Computed values

Calculations on PtPdSnSi (Pmc21) with PET-OMat-S (machine-learned potential) yield a cell volume of 143.5 Å³ and a number of atoms in the cell of 8.
Calculations on BeMg3S2Se2 (R3m) with HSE yield a unit cell volume (hexagonal axes) of 532.0 Å³ and a number of atoms in the cell of 24.
With r²SCAN, we obtain for La4Au6CuAgAl8 (I-42m) a unit cell volume of 823.3 Å³ and a number of atoms in the cell of 40.
Calculations on AuInI4 (C2/m) with BLYP+D3 yield a unit cell volume (Z = 2) of 452.5 Å³.
Calculations on Sc3Ru4Sb (R-3m) with GGA-PBEsol yield a cell volume (hexagonal axes) of 380.5 Å³, a number of atoms in the cell of 24 and a volume per atom of 15.85 Å³.
With r²SCAN, we obtain for Co2ZrGa (P63/mmc) a cell volume of 117.9 Å³, a number of formula units Z of 2 and a volume per atom of 14.74 Å³.
With PET-OMat-S (machine-learned potential), we obtain for Cd3ZnS3Se (R3m) a unit-cell volume (hexagonal axes, 24 atoms) of 491.3 Å³.
Calculations on Hf3Se5Te (R3) with rev-vdW-DF2 yield a cell volume V (hexagonal axes, 27 atoms) of 699.3 Å³ and a volume per atom of 25.90 Å³.
With HSE, we obtain for WIr2Co (Amm2) (remark: doubtful) a volume of the unit cell of 220.4 Å³ and a number of atoms in the cell of 16.
Calculations on 3R-calcium disilicide with r²SCAN yield a cell volume (hexagonal axes, Z = 3) of 201.7 Å³ and a volume per atom of 22.41 Å³.
Calculations on Pb5SnSe4Te2 (Pm) with r²SCAN yield a unit cell volume (12 atoms) of 373.5 Å³.
Calculations on InBi (F-43m) with GGA-PBE yield a unit cell volume (Z = 4) of 321.9 Å³.